Ru2As3 (C2/m)
functional: r2SCAN meta-GGA
energy above hull: 92 meV/atom
cohesive energy: 4.55 eV/atom
states at Fermi level: 0.33 per eV per atom
unenhanced Sommerfeld coefficient: 3.85 mJ/(mol K²)
density: 8.61 g/cm³

DyPt8P2 (C2/m)
functional: r2SCAN meta-GGA
remark: 4f levels left out
energy above hull: 0.0 meV/atom
states at Fermi level: 0.40 per eV per atom
unenhanced Sommerfeld coefficient: 10.3 mJ/(mol K²)
density: 16.64 g/cm³
formation energy with spin-orbit coupling: -0.679 eV/atom

Ba2Pd6InAl (C2/m)
functional: r2SCAN meta-GGA
energy above hull: 90 meV/atom
cohesive energy: 4.10 eV/atom
states at Fermi level: 0.28 per eV per atom
unenhanced Sommerfeld coefficient: 6.7 mJ/(mol K²)
density: 7.66 g/cm³

AuMoPd₂ (P4/mmm, tetragonal)
functional: r2SCAN meta-GGA
energy above hull: 0.0 meV/atom
cohesive energy: 4.40 eV/atom
states at Fermi level: 0.55 per eV per atom
unenhanced Sommerfeld coefficient: 5.24 mJ/(mol K²)
density: 13.48 g/cm³
formation energy with spin-orbit coupling: -0.093 eV/atom